HgCd2O3 (space group C2/m) by r2SCAN → unit cell volume (12 atoms) 176.9 Å³
C4Cl2F6Te (space group C2/c) by r²SCAN+D3(BJ) → unit cell volume (52 atoms) 884.7 Å³
NbIrCo (space group P6_3/mmc) by LDA → unit cell volume 80.36 Å³, number of atoms in the cell 6
elemental iron (space group Fm-3m) by PET-MAD-S 1.6 (machine-learned potential) → unit cell volume (4 atoms) 39.26 Å³, volume per atom 9.816 Å³